First-principles data

CeRhIn (P-62m) (-0.75% biaxial strain in the (0001) plane) was studied in PBEsol, where its electronic DOS in a window of about ±0.2 eV centered on the Fermi energy equals 1.602 states/eV per atom, its strain energy per atom equals 0.906 meV per atom and its average of the two in-plane principal stresses (tension taken as positive) equals -0.564 GPa.
Within r2SCAN+SOC, Co2W (C2/m, No. 12) is found to have an electronic DOS in a window of about ±0.2 eV centered on the Fermi energy of 1.012 states/eV per atom.
Al2Si (P-3m1, No. 164) was studied in rVV10, where its electronic DOS in a window of about ±0.2 eV centered on the Fermi energy equals 0.362 states/eV per atom and its Fermi-surface average of vF equals 10.11 10⁵ m/s.
Within HSE06, AlFe4Hf5 (P4/mmm, No. 123) is found to have an electronic DOS in a window of about ±0.2 eV centered on the Fermi energy of 0.284 states/eV per atom and a largest local magnetic moment (spin contribution) of 1.684 μB.
PY (Cmcm, No. 63) was studied in HISS, where its electronic DOS in a window of about ±0.2 eV centered on the Fermi energy equals 0.024 states/eV per atom.
Within r2SCAN, GeSiSn2 (Fmm2, No. 42) (biaxially strained by -1% in the (100) plane) is found to have an electronic DOS in a window of about ±0.2 eV centered on the Fermi energy of 0.073 states/eV per atom, a strain energy per atom of 1.960 meV per atom and an average of the two in-plane principal stresses (tension taken as positive) of -1.022 GPa.
Mo2V (I4/mmm, No. 139) was studied in TPSS, where its electronic DOS in a window of about ±0.2 eV centered on the Fermi energy equals 0.520 states/eV per atom and its Fermi-surface average of vF equals 6.820 10⁵ m/s.
Pb3Si2Sn3 (P3m1, No. 156) (biaxially strained by +0.5% in the (0001) plane) was studied in PBEsol, where its electronic DOS in a window of about ±0.2 eV centered on the Fermi energy equals 0.224 states/eV per atom, its strain energy per atom equals 0.332 meV per atom and its average of the two in-plane principal stresses (tension taken as positive) equals 0.364 GPa.
C4Ti3Zr (Cmmm, No. 65) was studied in PBEsol, where its electronic DOS in a window of about ±0.2 eV centered on the Fermi energy equals 0.154 states/eV per atom.
The (001) surface of La2Rh2Zn (C2/c) (3.8 Å film) was studied in optB88-vdW, where its electronic DOS in a window of about ±0.2 eV centered on the Fermi energy equals 0.681 states/eV per atom.
Within LDA, S6SnTiV (R3, No. 146) is found to have an electronic DOS in a window of about ±0.2 eV centered on the Fermi energy of 0.300 states/eV per atom.
Within PBEsol, AlNb3Ru4 (I4/mmm, No. 139) is found to have an electronic DOS in a window of about ±0.2 eV centered on the Fermi energy of 0.727 states/eV per atom, a shear modulus (VRH average) of 94.16 GPa, a Young's modulus (Voigt–Reuss–Hill average) of 251.1 GPa, an elastic modulus C11 of 376.6 GPa, an elastic modulus C12 of 164.8 GPa and an elastic modulus C13 of 212.1 GPa.